Calculations on Cs2O2F6 in P1 with r2SCAN yield an average QTAIM charge of Cs of 0.94 e, an average QTAIM charge of O of 0.27 e and an average QTAIM charge of F of -0.40 e.